FeTh2Se5 [C2/c], at 600 K by r2SCAN → a-axis κph within one 100 nm crystallite 0.68 W/m·K, lattice contribution to the thermal conductivity along b within one grain of size 100 nm 0.55 W/m·K, lattice thermal conductivity κL of an individual 100 nm crystallite along the c axis 0.76 W/m·K
Cd3(PO4)2 [P21/c] by HSE06 → calculated Eg (direct) 4.60 eV, calculated electronic band gap Eg with SOC included 4.06 eV
La4RhIrTe2 [P2/m] by r2SCAN+rVV10 → distance between the nearest lanthanum and iridium atoms 2.92 Å, distance between the nearest lanthanum and rhodium atoms 2.93 Å, distance between the nearest lanthanum and tellurium atoms 3.30 Å
PaCo2Ni [P4/mmm] by r2SCAN → magnitude of the spin contribution to the protactinium magnetic moment in the presence of SOC 0.26 Bohr magnetons, magnitude of the spin contribution to the cobalt magnetic moment in the presence of SOC 0.56 Bohr magnetons, net μ_spin (SOC) 0.69 μB per formula unit
CaWB₃ [P2₁/m] by r2SCAN → average interband dielectric loss factor ε″ over the 800–2500 nm band 28
interstitial H at the MoSi₂(110)/Si(111) interface, 1.95×10¹⁴/cm² by HSE06 (remark: an idealized interface; the same calculation in r2SCAN failed its lab check) → n-type SBH modulation by the interfacial dopant, relative to the undoped contact -0.24 eV
Ba₃As₂S₈ [P3̄m1] by r2SCAN+rVV10 → bulk modulus B 38 GPa
amorphous B0.6Lu0.4O1.5 on GaN by r2SCAN with hybrid band edges (remark: a learned potential made the glass; this method failed a lab check: barrier for electrons) → conduction band step from the semiconductor to the insulator 3.19 eV
Na₃AgS₂ [Ibam], at 300 kelvin by r2SCAN → ω at 50% κph accumulation (100 nm grains) 48 cm⁻¹, ω at 90% κph accumulation (100 nm grains) 175 cm⁻¹
wurtzite zinc telluride [P6₃mc], tellurium-on-zinc antisite (TeZn) by HSE06 → (1−/2−) CTL above the VBM 1.54 eV, (1−/2−) CTL below the CBM 0.80 eV
La₄Sb₃S [P2/c] by r2SCAN+rVV10 → DOS(EF) (with SOC) 0.30 per eV per atom
Mn₅GeSi₂ [Amm2] by r2SCAN → bulk modulus B 142 GPa
nickel(III) phosphate [Pna2₁] by HSE06 → calculated Eg (direct) 3.01 eV
AgTi₂Se₄ [P2/m] by r2SCAN → D(EF) 0.49 per eV per atom
La₃NSe₃ [Pnma] by r2SCAN+rVV10 shifted to the HSE06 gap → calculated absorption onset energy minus bandgap 0.57 eV, threshold energy for direct absorption of 10 per micrometer 2.99 eV, direct optical absorption coefficient α at λ = 589 nm 0.040 per μm, theoretical maximum power conversion efficiency of a 0.5 μm thick solar cell from direct absorption 11.2 %
Sc₃Pt₂Ga₄ [C2/m] by r2SCAN → ħω_p (intraband, unscreened) 3.31 eV, minimum unscreened ħω_p over polarizations 2.98 eV, first (lowest) plasmon energy 14.42 eV, solar absorptance of an opaque sample 47 %, luminous transmittance T_lum for a 10 nm thin film 26 %, spectral extent of optical hyperbolicity 0.00 eV
RhSnS [P2₁/c], chlorine-on-sulfur substitution (ClS) by r2SCAN with HSE06 band edges (remark: further charges may be stable) → (1+/0) CTL above the VBM 0.22 eV, (1+/0) CTL below the CBM 0.33 eV
C4H8AgN3S [P21/m] by r2SCAN+rVV10 → energy above the convex hull 180 meV atom⁻¹, cohesion energy 4.20 eV/atom, density 2.19 g/cm3
WNiP2 [P63/mmc], (10-10) surface, ending in P over WNi by r2SCAN → change in distance of the outermost P atoms from the slab midplane on relaxation 0.07 Å
Si₂(CN₂)N₂ [Aea2], silicon vacancy (VSi), at the chemical potentials of the host's decomposition phases by r2SCAN with HSE06 band edges → formation energy in the +2 charge state with the Fermi level at the valence band maximum 3.45 eV, formation energy in the +1 charge state with the Fermi level at the valence band maximum 4.66 eV, formation energy in the 0 charge state with the Fermi level at the valence band maximum 6.62 eV, formation energy in the -1 charge state with the Fermi level at the valence band maximum 9.54 eV, formation energy in the -2 charge state with the Fermi level at the valence band maximum 11.99 eV, formation energy in the -3 charge state with the Fermi level at the valence band maximum 15.51 eV
monoclinic praseodymium aluminum borate by r2SCAN → average on-site IFC (Pr) 240 N/m, average on-site IFC (Al) 307 N/m, average on-site IFC (B) 637 N/m, average on-site IFC (O) 374 N/m
orthorhombic perovskite HoGaO₃ by HSE06 (remark: 4f levels left out) → calculated Eg (direct) 5.81 eV
silver selenate [Fddd] by r2SCAN + SOC (remark: The undoped crystal's own electrons and holes change the coefficient by 10 μV/K or more up to 10¹⁸ per cm³ at 600 K and up to 10¹⁹ at 900 K, and the second set's often at heavier doping and lower temperature too. Those values, of which some even have their sign reversed, hang on the gap, and on giving electrons and holes the same relaxation time. r2SCAN usually makes a gap too narrow. HSE06 gives these bands a gap of 2.16 eV) → undoped Seebeck coefficient at 600 K in the density-of-states scattering model -690 μV K⁻¹, undoped Seebeck coefficient at 900 K in the density-of-states scattering model -448 μV K⁻¹
Th₃Pb [Pm3̄m] by r2SCAN → density 12.16 g/cm3, cohesion energy 5.39 eV/atom, total DOS at the Fermi energy 1.25 per eV per atom